{"formula": "YSe on Si(110)", "xc": "r2SCAN with HSE06 band edges", "remark": "this method failed its lab check", "Ec − EF at the interface [eV]": 0.85, "EF − Ev at the interface [eV]": 0.27}
{"formula": "NdS (100)/SrCaSn (001) Schottky contact", "xc": "r2SCAN+rVV10 with HSE06 band edges", "remark": "this method failed a lab check: a barrier's change between two metals on one substrate; 4f levels left out", "Ec − EF at the interface [eV]": 0.43, "EF − Ev at the interface [eV]": 0.19}
{"formula": "substitutional Ga on the Si site at the NiSi(010)/Si(001) interface", "case": "sheet concentration of 1.69×10¹⁴ atoms/cm²", "xc": "HSE06 hybrid DFT", "remark": "an idealized interface; the same calculation in r2SCAN failed its lab check", "barrier height for electrons (ΦB,n) [eV]": 0.72, "ΦBp [eV]": 0.43}
{"formula": "β-Ga2O3 (001)/PdTe2 interface", "xc": "r2SCAN with HSE06 band edges", "remark": "this method failed its lab check", "Ec − EF at the interface [eV]": 1.05, "EF − Ev at the interface [eV]": 3.14}
{"formula": "Ag (100)/cubic CuI (110) Schottky contact", "xc": "r2SCAN+rVV10 with HSE06 band edges", "remark": "this method failed a lab check: a barrier's change between two metals on one substrate", "Ec − EF at the interface [eV]": 1.59, "EF − Ev at the interface [eV]": 0.967}
{"formula": "Pm-3m TbMg(110) on F-43m AlP(110)", "xc": "r2SCAN+rVV10 with HSE06 band edges", "remark": "this method failed a lab check: a barrier's change between two metals on one substrate; 4f levels left out", "Ec − EF at the interface [eV]": 0.439, "EF − Ev at the interface [eV]": 1.83}
{"formula": "PdCu3 (111)/rhombohedral InSe (0001) Schottky contact", "xc": "r2SCAN+rVV10 with HSE06 band edges", "remark": "this method failed a lab check: a barrier's change between two metals on one substrate", "Ec − EF at the interface [eV]": -0.0660, "EF − Ev at the interface [eV]": 1.19}
{"formula": "a-P0.6Hf0.4O2.3 gate dielectric on 4H-SiC", "xc": "r2SCAN with hybrid band edges", "remark": "a learned potential made the glass; this method failed a lab check: barrier for electrons", "conduction band offset (P0.6Hf0.4O2.3 relative to 4H-SiC) [eV]": 2.921}